With r2SCAN+U, we obtain for Mn3B7O13I (space group F-43c) a single-axis rms displacement u_rms (Mn, 0 K) of 0.047 Å, a single-axis rms displacement u_rms (B, 0 K) of 0.051 Å, a single-axis rms displacement u_rms (O, 0 K) of 0.049 Å and a single-axis rms displacement u_rms (I, 0 K) of 0.039 Å.
Calculations on La3Mo4O16F (space group P-1) with r²SCAN yield a ΔE(VB1–VB2) of 0.00 eV.
With r2SCAN+rVV10, we obtain for Ga2Zn2MgP4 (space group Cm, monoclinic) (spin-unpolarized) a ΔEf of -0.44 eV per atom.
Calculations on BiSr4NTe (space group I4mm, tetragonal) with r2SCAN+rVV10 yield a valence-band hole effective mass within the ab plane of 0.65 m_0 and a hole effective mass along c of 2.0 m_0.